Computed values

HSE06 + SOC predicts that holes in SrAl2H2 (space group P-3m1) has a thermoelectric power (TEP) at 600 K with doping of 1e+18 per cubic centimetre of -32 μV K⁻¹, a thermoelectric power (TEP) at 600 K with doping of 1e+19 per cubic centimetre of -29 μV K⁻¹, a thermoelectric power (TEP) at 600 K with doping of 1e+20 per cubic centimetre of 4 μV K⁻¹ and a thermoelectric power (TEP) at 600 K with doping of 1e+21 per cubic centimetre of 33 μV K⁻¹.
HSE06 + SOC predicts that holes in LiInGeO4 (space group Pnma, no. 62) has a thermoelectric power (TEP) at 600 K with doping of 1e+18 per cubic centimetre of 771 μV K⁻¹, a thermoelectric power (TEP) at 600 K with doping of 1e+19 per cubic centimetre of 572 μV K⁻¹, a thermoelectric power (TEP) at 600 K with doping of 1e+20 per cubic centimetre of 375 μV K⁻¹ and a thermoelectric power (TEP) at 600 K with doping of 1e+21 per cubic centimetre of 190 μV K⁻¹.
r²SCAN + SOC gives conduction electrons in AgCuInGaTe4 (space group I-4, no. 82) (remark: The undoped crystal's own electrons and holes change the coefficient by 10 μV/K or more up to 10¹⁸ per cm³ at 900 K, and the second set's often at heavier doping and lower temperature too. Those values hang on the gap, and on giving electrons and holes the same relaxation time. r2SCAN usually makes a gap too narrow. HSE06 gives these bands a gap of 0.90 eV) a thermoelectric power (TEP) at 600 K with doping of 1e+18 per cubic centimetre of -253 μV K⁻¹, a thermoelectric power (TEP) at 600 K with doping of 1e+19 per cubic centimetre of -121 μV K⁻¹ and a thermoelectric power (TEP) at 600 K with doping of 1e+20 per cubic centimetre of -96 μV K⁻¹.
r²SCAN + SOC gives holes in MgBeTe2 (space group I-42d, no. 122) a thermoelectric power (TEP) at 600 K with doping of 1e+18 per cubic centimetre of 590 μV K⁻¹, a thermoelectric power (TEP) at 600 K with doping of 1e+19 per cubic centimetre of 394 μV K⁻¹, a thermoelectric power (TEP) at 600 K with doping of 1e+20 per cubic centimetre of 208 μV K⁻¹ and a thermoelectric power (TEP) at 600 K with doping of 1e+21 per cubic centimetre of 75 μV K⁻¹.
HSE06 + SOC predicts that conduction electrons in ZnIn2SeS3 (space group P1, no. 1) has a thermoelectric power (TEP) at 600 K with doping of 1e+18 per cubic centimetre of -383 μV K⁻¹, a thermoelectric power (TEP) at 600 K with doping of 1e+19 per cubic centimetre of -195 μV K⁻¹ and a thermoelectric power (TEP) at 600 K with doping of 1e+20 per cubic centimetre of -64 μV K⁻¹.
r²SCAN + SOC gives holes in LiTiO(PO4) (space group Pnma) a thermoelectric power (TEP) at 600 K with doping of 1e+18 per cubic centimetre of 763 μV K⁻¹, a thermoelectric power (TEP) at 600 K with doping of 1e+19 per cubic centimetre of 565 μV K⁻¹, a thermoelectric power (TEP) at 600 K with doping of 1e+20 per cubic centimetre of 367 μV K⁻¹ and a thermoelectric power (TEP) at 600 K with doping of 1e+21 per cubic centimetre of 172 μV K⁻¹.
HSE06 + SOC predicts that conduction electrons in Cu2HgGeSeS3 (space group Cm, no. 8) has a thermoelectric power (TEP) at 600 K with doping of 1e+18 per cubic centimetre of -329 μV K⁻¹, a thermoelectric power (TEP) at 600 K with doping of 1e+19 per cubic centimetre of -152 μV K⁻¹ and a thermoelectric power (TEP) at 600 K with doping of 1e+20 per cubic centimetre of -61 μV K⁻¹.
HSE06 + SOC predicts that conduction electrons in InAlTeO6 (space group P-31c, no. 163) has a thermoelectric power (TEP) at 600 K with doping of 1e+18 per cubic centimetre of -432 μV K⁻¹, a thermoelectric power (TEP) at 600 K with doping of 1e+19 per cubic centimetre of -239 μV K⁻¹ and a thermoelectric power (TEP) at 600 K with doping of 1e+20 per cubic centimetre of -84 μV K⁻¹.
r²SCAN + SOC gives electrons in Ag3GeF7 (space group Cm) a thermoelectric power (TEP) at 600 K with doping of 1e+18 per cubic centimetre of -515 μV K⁻¹, a thermoelectric power (TEP) at 600 K with doping of 1e+19 per cubic centimetre of -319 μV K⁻¹ and a thermoelectric power (TEP) at 600 K with doping of 1e+20 per cubic centimetre of -140 μV K⁻¹.
r²SCAN + SOC predicts that conduction electrons in TmNbO4 (space group C2/c, no. 15) has a thermoelectric power (TEP) at 600 K with doping of 1e+18 per cubic centimetre of -775 μV K⁻¹, a thermoelectric power (TEP) at 600 K with doping of 1e+19 per cubic centimetre of -577 μV K⁻¹, a thermoelectric power (TEP) at 600 K with doping of 1e+20 per cubic centimetre of -380 μV K⁻¹ and a thermoelectric power (TEP) at 600 K with doping of 1e+21 per cubic centimetre of -195 μV K⁻¹.
HSE06 + SOC gives holes in La(H2PO2)3 (space group P-1, no. 2) a thermoelectric power (TEP) at 600 K with doping of 1e+18 per cubic centimetre of 695 μV K⁻¹, a thermoelectric power (TEP) at 600 K with doping of 1e+19 per cubic centimetre of 496 μV K⁻¹, a thermoelectric power (TEP) at 600 K with doping of 1e+20 per cubic centimetre of 299 μV K⁻¹ and a thermoelectric power (TEP) at 600 K with doping of 1e+21 per cubic centimetre of 105 μV K⁻¹.
r²SCAN + SOC predicts that holes in AsO2 (space group Pnma, no. 62) has a thermoelectric power (TEP) at 600 K with doping of 1e+18 per cubic centimetre of 794 μV K⁻¹, a thermoelectric power (TEP) at 600 K with doping of 1e+19 per cubic centimetre of 595 μV K⁻¹, a thermoelectric power (TEP) at 600 K with doping of 1e+20 per cubic centimetre of 397 μV K⁻¹ and a thermoelectric power (TEP) at 600 K with doping of 1e+21 per cubic centimetre of 199 μV K⁻¹.
r²SCAN + SOC gives holes in Hg3BeTe4 (space group I-42m, no. 121) (remark: The undoped crystal's own electrons and holes change the coefficient by 10 μV/K or more up to 10¹⁹ per cm³ at 600 K and up to 10¹⁹ at 900 K, and the second set's often at heavier doping and lower temperature too. Those values, of which some even have their sign reversed, hang on the gap, and on giving electrons and holes the same relaxation time. r2SCAN usually makes a gap too narrow. HSE06 gives these bands a gap of 0.60 eV) a thermoelectric power (TEP) at 600 K with doping of 1e+18 per cubic centimetre of 43 μV K⁻¹, a thermoelectric power (TEP) at 600 K with doping of 1e+19 per cubic centimetre of 320 μV K⁻¹, a thermoelectric power (TEP) at 600 K with doping of 1e+20 per cubic centimetre of 163 μV K⁻¹ and a thermoelectric power (TEP) at 600 K with doping of 1e+21 per cubic centimetre of 54 μV K⁻¹.
HSE06 + SOC gives holes in cubic double perovskite Ba2BiSbO6 a thermoelectric power (TEP) at 600 K with doping of 1e+18 per cubic centimetre of 681 μV K⁻¹, a thermoelectric power (TEP) at 600 K with doping of 1e+19 per cubic centimetre of 483 μV K⁻¹, a thermoelectric power (TEP) at 600 K with doping of 1e+20 per cubic centimetre of 286 μV K⁻¹ and a thermoelectric power (TEP) at 600 K with doping of 1e+21 per cubic centimetre of 99 μV K⁻¹.